Calculated properties

| crystal | symmetry | functional | result |
|---|---|---|---|
| Mn4SiO10 | P-421m, #113 | r2SCAN | unit cell volume 266.7 Å³; number of atoms in the cell 30 |
| CuInSnSe4 | Imma, #74 | PBEsol | unit cell volume (28 atoms) 664.2 Å³; volume per atom 23.72 Å³ |
| Ti2SiO | R3m, #160 | r²SCAN+D3(BJ) | unit cell volume (hexagonal axes, 12 atoms) 143.8 Å³; volume per atom 11.98 Å³ |
| Sr2CaAlO4F | Ima2, #46 | r2SCAN | unit cell volume 482.0 Å³; number of formula units Z 4 |